Simulation summary

Within PBEsol, roquesite (CuInS2) (+3% strain applied along the [100] axis) is found to have a reflectivity at 589 nm of 29.47 %, a n at 589 nm of 2.943, an extinction coefficient at 589 nm of 1.070, a n at 193 nm of 2.125 and an extinction coefficient at 193 nm of 1.823. In the lab, unstrained CuInS2 (chalcopyrite, I-42d) shows a refractive index of 2.6. N-type conduction in PtF4 (space group Fdd2, orthorhombic) was studied in r2SCAN+SOC (remark: The electrons are so heavy that they may hop rather than move in bands, which the calculation assumes), where its maximum S²σ/τ at 300 K equals 15 ×10¹⁰ W/(m K² s), its maximum S²σ/τ at 600 K equals 19 ×10¹⁰ W/(m K² s) and its maximum S²σ/τ at 900 K equals 18 ×10¹⁰ W/(m K² s). Within r2SCANh, NiO2 (space group Fd-3m, cubic) is found to have a magnetization M of 0.00 μB/atom. Y4Bi2PSe (space group P2/m) was studied in r2SCAN+rVV10, where its volume equals 26.9 Å³ per atom.